Simulation summary

We ran PET-OMAD-S (machine-learned potential) on monoclinic Bi2Sb2SeSTe4 (Cm, #8) and found that its unit cell volume is 611.5 Å³ and its number of formula units Z is 2.
When monoclinic ordered Sc0.5Al0.25Ga0.25N (Cm, #8) is calculated with DFT-LDA, the unit cell volume (16 atoms) is 157.8 Å³.
We ran DFT (PBEsol) on monoclinic Mo2Ti2Si3Ge (Pm, #6) and found that its unit cell volume is 118.5 Å³, its number of formula units Z is 1 and its volume per atom is 14.82 Å³.
We ran r²SCAN+rVV10 on tetragonal Rh2ZnSi2 (P4/mbm, #127) and found that its unit cell volume is 134.5 Å³ and its number of formula units Z is 2.
When ZnSb2O4 (P42/mbc) is calculated with HSE06 hybrid DFT, the unit cell volume is 442.1 Å³ and the number of formula units Z is 4.
We ran DFT-LDA on In2NAs (R3m) and found that its unit cell volume (hexagonal axes, Z = 3) is 253.0 Å³.
We ran r2SCAN meta-GGA on monoclinic Sr2PdIn3 (Cm, #8) and found that its unit cell volume is 332.0 Å³ and its number of atoms in the cell is 12.
We ran SevenNet-0 (machine-learned potential) on tetragonal CaZn2O3 (I4/mmm, #139) and found that its unit cell volume (12 atoms) is 138.3 Å³ and its volume per atom is 11.52 Å³.
We ran HSE06 hybrid DFT on tetragonal VW2NbSi8 (P4/mmm, #123) and found that its unit cell volume is 161.0 Å³, its number of atoms in the cell is 12 and its volume per atom is 13.41 Å³.
When monoclinic HgAlInSe4 (C2, #5) is calculated with PET-OMAD-S (machine-learned potential), the unit cell volume is 379.1 Å³, the number of formula units Z is 2 and the volume per atom is 27.08 Å³.
When cubic lithium indium sulfide (LiInS2) (Fd-3m, #227) is calculated with r2SCAN meta-GGA, the unit cell volume is 1202 Å³ and the number of atoms in the cell is 64.
We ran PET-OMat-S (machine-learned potential) on orthorhombic ZrTiSi2 (Pmn2_1, #31) and found that its unit cell volume is 131.0 Å³ and its number of formula units Z is 2.
When Li2AgI3 (C2/m) is calculated with r²SCAN+rVV10, the unit cell volume (24 atoms) is 652.6 Å³ and the volume per atom is 27.19 Å³.
When cubic Al3BAs4 (P-43m, #215) is calculated with PET-OMAD-S (machine-learned potential), the unit cell volume (8 atoms) is 163.2 Å³.
We ran HSE06 hybrid DFT on orthorhombic RbZnAuTe2 (Cmme, #67) and found that its unit cell volume is 689.6 Å³ and its number of formula units Z is 4.
When cubic perovskite strontium tin oxide is calculated with DFT-LDA, the unit cell volume (5 atoms) is 66.08 Å³.